DFT (r2SCAN) predicts that NiAl$_3$O$_6$ (nickel aluminum oxide) in P1 has a volume of the unit cell of 86.60 Å³ and a number of formula units Z of 1.